Y3Ni4Zn2 in C2/m
functional: DFT-r2SCAN
states at the Fermi level: 0.63 per eV per atom

tetragonal dysprosium orthoniobate, F_{O}, in the growth that favours it most
functional: r2SCAN with HSE06 band edges
formation energy with Fermi level in mid gap: -0.32 eV

LaYPS(11-20) surface in #160, 10.1 Å film
functional: MS-B86bl
remark: doubtful: the run may have ended in a false, metastable or unconverged electronic or spin state
work function: 2.39 eV

δ-AuSn
functional: SOGGA
theoretical band gap: 0.00 eV
observed: band gap = 0 eV (B8_1, a metal, no gap)

CuAlSeS in Pm
functional: DFT-r2SCAN
static dielectric constant: 5.7

LiNiZnGa in #216
functional: DFT-r2SCAN
interband ε2 (0.5 eV): 20
interband ε2 (0.75 eV): 21
interband ε2 (1 eV): 8.1
interband ε2 (1.25 eV): 4.6
interband ε2 (1.5 eV): 4.5
interband ε2 (2 eV): 9.5

fluorite-type strontium dichloride, migration of the Sr vacancy, q=-2
functional: CCSD(T) embedded in RPA+
remark: not checked against measurements
migration barrier (one hop, over the shortest distance, 4.95 Å): 1.70 eV

KAgO in P4/nmm
functional: SevenNet-l3i5 (machine-learned potential)
lowest optical phonon at the zone centre (negative if imaginary): -66.64 cm⁻¹

HfNiCu in Cmcm
functional: DFT-r2SCAN
resistivity times mean free path along worst axis: 15.1 ×10⁻¹⁶ Ω m²

La6RhSb2 in #157
functional: DFT-PBEsol
density of states within about 0.4 eV of the Fermi level: 1.172 states/eV per atom

ordered Ga0.5Al0.5O in #166
functional: PET-MAD-S 1.6 (machine-learned potential)
lowest optical phonon at the zone centre (negative if imaginary): 146.3 cm⁻¹

SiSn (9.375% Sn)/Ge heterostructure, strained to Si0.25Ge0.75 (110)
functional: HSE06 + spin-orbit coupling
electron barrier from the first layer into the second: 0.333 eV
hole barrier from the first layer into the second: -0.541 eV
theoretical first layer's gap: 0.854 eV
theoretical second layer's gap: 0.646 eV